Within SCAN, LiNbO3-type FeInO$_{3}$ (remark: not the ground state) is found to have a total magnetic moment of 5.0 μB/formula unit.
Within EV93, tetragonal intermetallic Co$_{5}$AlCu (I4mm) (remark: another spin order may be lower) is found to have a total magnetic moment of 7.04 μB/formula unit.
Within r2SCAN+rVV10, monoclinic Al$_{12}$CoIr$_{2}$La$_{12}$Ni$_{9}$ (Pm) is found to have a total magnetic moment of 0.00 μB/formula unit.
hexagonal cesium lutetium telluride (CsLuTe$_{2}$) (P6$_{3}$/mmc) was studied in DFT (r2SCAN), where its total magnetic moment equals 0.00 μB/formula unit.
Within DFT (r2SCAN), Na4Ag3Al10Si4 (I4/mmm) is found to have a total magnetic moment of 0.00 μB/formula unit.
trigonal As$_{2}$O$_{6}$PuRb$_{2}$ (P-3m1) was studied in r2SCAN+U, where its total magnetic moment equals 0.00 μB/formula unit.
tetragonal iron mononitride (FeN) (I4/mmm) was studied in BEEF-vdW, where its total magnetic moment equals 0.00 μB/formula unit.
Within r2SCAN+U, Ra2CoReO6 (Fm-3m) is found to have a total magnetic moment of 2.0 μB/formula unit.